Simulation summary

We ran DFT-r2SCAN on Al4La2Pd3Zn [P-4m2, no. 115] and found that its ħω_p is 4.11 eV, its r.m.s. Fermi speed is 4.07 ×10⁵ m/s, its bulk resistivity × electron mean free path is 13.1 ×10⁻¹⁶ Ω m², its smallest intraband plasma frequency is 3.16 eV, its largest principal plasma frequency is 4.51 eV and its figure of merit ρλ along the optimal transport axis is 10.8 ×10⁻¹⁶ Ω m².
We ran DFT-r2SCAN on B6Co12Er [R-3m, no. 166] and found that its elastic stiffness constant C11 is 363 GPa, its elastic stiffness constant C12 is 163 GPa, its elastic stiffness constant C13 is 128 GPa, its elastic stiffness constant C33 is 394 GPa, its elastic stiffness constant C44 is 131 GPa and its elastic stiffness constant C14 is -23.9 GPa.
When OSc2 [I4_1/amd, no. 141] is calculated with DFT-r2SCAN, the relative increase in electrical resistivity with temperature at 300 K is 0.41 % per K, the electrical resistivity at 77 K is 4.8 micro-ohm cm, the 8 nm wire resistivity at 300 K along the best of three axes is 56 micro-ohm cm, the current-weighted electron mean free path at 300 K is 5.2 nm, the transport relaxation time τ_tr (Drude model, 300 K) is 14 fs and the Wiedemann–Franz electronic thermal conductivity at 300 K is 14 W/mK.
When tetragonal TiAl3(001) with a hexagonal YB2(11-20) overlayer is calculated with r2SCAN+rVV10, the ideal work of separation is 3.02 J m⁻², the shortest interfacial contact distance is 2.26 Å and the V_CPD is -1.22 eV.